DFT results

[DFT-r2SCAN] chalcopyrite ZnSiP2: orientation-averaged linear expansion coefficient α(300 K) = 5.4 10⁻⁶/K, mean α_L (300–1000 K) = 6.4 10⁻⁶/K, mean linear CTE at room temperature (full QHA) = 5.5 10⁻⁶/K, Grüneisen parameter γ at room temperature = 0.82, thermal pressure coefficient at room temperature = 1.5 MPa/K, zero-point volume expansion = 0.53 % of volume; vs observed: linear thermal expansion coefficient = 4.4 10⁻⁶/K (chalcopyrite, polycrystal, 298 K)
[DFT-r2SCAN] Al5 Ba4 (#194): orientation-averaged linear expansion coefficient α(300 K) = 17.0 10⁻⁶/K, mean linear CTE at room temperature (full QHA) = 18.4 10⁻⁶/K, Grüneisen parameter γ at room temperature = 1.18, thermal pressure coefficient at room temperature = 1.5 MPa/K, zero-point volume expansion = 0.52 % of volume, 300 K volume = 32.62 Å³/atom